| formula | space group | theory | min(E_non-FM) − EFM [meV per magnetic atom] |
|---|---|---|---|
| CrH3 | R-3c | r2SCAN+rVV10 | -172 |